Calculated properties

r²SCAN run on TbZrVO6 (C2/c, no. 15) finished: heat of formation = -3.38 eV atom⁻¹
r²SCAN run on MgPdIn5 (P4/mmm, no. 123) finished: heat of formation = -0.21 eV atom⁻¹
r2SCAN+U run on ScTi3O6 (P21/m, no. 11) finished: heat of formation = -3.35 eV atom⁻¹
r2SCAN+rVV10 run on VTe3 (Cmcm, no. 63) finished: heat of formation = -0.25 eV atom⁻¹
r²SCAN run on LaZnSi (P-6m2, no. 187) finished: heat of formation = -0.72 eV atom⁻¹
GGA-PBEsol run on Cd2Mg2S3Te (R3m, no. 160) finished: heat of formation = -0.92 eV atom⁻¹
rVV10 run on Zr2S3Se (Pm, no. 6) finished: heat of formation = -1.61 eV atom⁻¹
r2SCAN+rVV10 run on C4H6HgN8S2 (P21/c, no. 14) finished: heat of formation = 0.12 eV atom⁻¹
r2SCAN+rVV10 run on TlBaNbS4 (Pnma, no. 62) finished: heat of formation = -1.41 eV atom⁻¹
r²SCAN run on Au2HgSiSe2Te2 (Fmm2, no. 42) finished: heat of formation = -0.11 eV atom⁻¹
r²SCAN run on Ca2Rh3IrSi4 (P-4m2, no. 115) finished: heat of formation = -0.96 eV atom⁻¹
PBE+D3 run on orthorhombic CuFe2S3 (remark: D3 may have made this false) finished: heat of formation = -0.45 eV atom⁻¹
HSE06 run on K2NaBP2 (C2/m, no. 12) finished: heat of formation = -0.44 eV atom⁻¹
r2SCAN+rVV10 run on Ra2SrSe3 (P-3m1) finished: heat of formation = -2.27 eV atom⁻¹
r²SCAN run on La2Zr2Se7 (Fd-3m, no. 227) finished: heat of formation = -1.82 eV atom⁻¹
GGA-PBEsol run on TiV2 (I4/mmm) finished: heat of formation = 0.04 eV atom⁻¹